First-principles data

Mn2Se3 (space group C2/m, No. 12); HSE06; calculated band gap: 0.0 eV
HfSn2S4Se2 (space group P-3m1, No. 164); r2SCAN+D3(BJ); calculated minimum direct band gap: 1.584 eV
CsZn2BO3Cl2 (space group R32, No. 155), (0001) in-plane biaxial strain of -1.5%; HSE06; minimum optical phonon frequency ω_min at the Γ point (imaginary modes negative): 35.06 cm-1
Ti2CoIr9 (space group P4/mmm, No. 123); r²SCAN; ρλ product along the least favorable axis: 12.4 ×10⁻¹⁶ Ω m²
LaAg4Sn (space group F-43m); r²SCAN; ⟨q_Bader⟩(La): 1.50 e; ⟨q_Bader⟩(Ag): -0.29 e; ⟨q_Bader⟩(Sn): -0.35 e
MgLuCu2 (space group Cmcm, No. 63); MACE-MPA-0 (machine-learned potential); minimum optical phonon frequency ω_min at the Γ point (imaginary modes negative): 49.66 cm-1
CaHfZrN3 (space group P3m1, No. 156), wavelength: 555, thickness: 200; PBEsol, for the best-conducting or the mean polarisation; lowest plasmon excitation energy (polarization-averaged or polarized along the best-conducting direction): 1.76 eV; photon energy at which the interband ε2 reaches 1 for the best-conducting or the mean polarization: 0.57 eV
Rb2ZrI4Br2 (space group I4/mmm, No. 139); r2SCAN+rVV10; ab-plane effective electron mass: 0.85 mₑ
Cu2GeO3 (space group Imm2), holes; r2SCAN+SOC (remark: The undoped crystal's own electrons and holes change the coefficient by 10 μV/K or more up to 10²⁰ per cm³ at 300 K, up to 10²¹ at 600 K and up to 10²¹ at 900 K, and the second set's often at heavier doping and lower temperature too. Those values, of which some even have their sign reversed, hang on the gap, and on giving electrons and holes the same relaxation time. r2SCAN can close a real gap. HSE06 gives these bands a gap of 1.30 eV); thermoelectric power at 600 K and a carrier density of 1e+18 cm⁻³: -81 μV K⁻¹; thermoelectric power at 600 K and a carrier density of 1e+19 cm⁻³: -78 μV K⁻¹; thermoelectric power at 600 K and a carrier density of 1e+20 cm⁻³: -28 μV K⁻¹; thermoelectric power at 600 K and a carrier density of 1e+21 cm⁻³: 142 μV K⁻¹
CuInGa (space group Pmmm, No. 47); r²SCAN; number of electrons in occupied 4s states per Ga atom: 1.2; Ga 4s-band center vs. EF (occupied states): -6.37 eV; number of electrons in occupied 4p states per Ga atom: 2.2; Ga 4p-band center vs. EF (occupied states): -3.71 eV
La3Mn2Sn7 (space group Cmmm, No. 65); r²SCAN; max. atomic-sphere spin moment ms: 3.54 μ_B
MgZr2Ga (space group P4/mmm, No. 123); r²SCAN; average QTAIM atomic volume of Mg: 6.6 Å³; average QTAIM atomic volume of Zr: 22.1 Å³; average QTAIM atomic volume of Ga: 28.7 Å³